First-principles data

| crystal | symmetry | system | functional | remark | result |
|---|---|---|---|---|---|
| rhombohedral Sb2Te3 | R-3m | electrons | r²SCAN + spin-orbit coupling | The undoped crystal's own electrons and holes change the coefficient by 10 μV/K or more up to 10¹⁸ per cm³ at 300 K, up to 10¹⁹ at 600 K and up to 10²⁰ at 900 K, and the second set's often at heavier doping and lower temperature too. Those values, of which some even have their sign reversed, hang on the gap, and on giving electrons and holes the same relaxation time. r2SCAN usually makes a gap too narrow. HSE06 gives these bands a gap of 0.04 eV | highest power factor over relaxation time (with a coefficient of at least 100 microvolt per K, 300 K) 5.4 ×10¹⁰ W/(m K² s); highest power factor over relaxation time (with a coefficient of at least 100 microvolt per K, 600 K) 17 ×10¹⁰ W/(m K² s) |
| LiIrSn₄ | I4/mcm, #140 | n-type conduction | r²SCAN + spin-orbit coupling | The undoped crystal's own electrons and holes change the coefficient by 10 μV/K or more up to 10²¹ per cm³ at 300 K, up to 10²¹ at 600 K and up to 10²¹ at 900 K, and the second set's often at heavier doping and lower temperature too. Those values hang on the overlap, and on giving electrons and holes the same relaxation time. HSE06 gives these bands no gap | highest power factor over relaxation time (300 K) 15 ×10¹⁰ W/(m K² s); highest power factor over relaxation time (600 K) 23 ×10¹⁰ W/(m K² s); highest power factor over relaxation time (900 K) 21 ×10¹⁰ W/(m K² s) |
| Rb2CaH4 | I4/mmm | holes | HSE06 + spin-orbit coupling | - | highest power factor over relaxation time (300 K) 21 ×10¹⁰ W/(m K² s); highest power factor over relaxation time (600 K) 31 ×10¹⁰ W/(m K² s); highest power factor over relaxation time (900 K) 35 ×10¹⁰ W/(m K² s) |
| LiGaMo2O8 | P-1 | holes | r²SCAN + spin-orbit coupling | The holes are so heavy that they may hop rather than move in bands, which the calculation assumes | highest power factor over relaxation time (300 K) 3.2 ×10¹⁰ W/(m K² s); highest power factor over relaxation time (600 K) 5.2 ×10¹⁰ W/(m K² s); highest power factor over relaxation time (900 K) 6.2 ×10¹⁰ W/(m K² s) |